1. anti-NiAs-type chromium monohydride: DFT-PBE m_spin(Cr) 0.00 Bohr magnetons